First-principles data

According to DFT (r2SCAN), Ba1 Mg1 O5 Y2 in Immm has an EFG tensor eigenvalue V$_{zz}$ for Ba of -11.1 ×10²¹ V/m², a Ba-site field-gradient asymmetry parameter of 0.71, an unsigned quadrupole coupling constant (QCC) of Ba of 63.3 MHz, a highest nuclear quadrupole resonance frequency of barium of 34.2 MHz, an EFG tensor eigenvalue V$_{zz}$ for Y of -6.89 ×10²¹ V/m² and an Y-site field-gradient asymmetry parameter of 0.79.

According to r²SCAN+U, O6 Sc1 V1 Y2 in R3 has an EFG tensor eigenvalue V$_{zz}$ for Sc of 1.13 ×10²¹ V/m², a Sc-site field-gradient asymmetry parameter of 0.00, an unsigned quadrupole coupling constant (QCC) of Sc of 6.00 MHz, a highest nuclear quadrupole resonance frequency of scandium of 1.29 MHz, an EFG tensor eigenvalue V$_{zz}$ for V of 8.37 ×10²¹ V/m² and a V-site field-gradient asymmetry parameter of 0.01.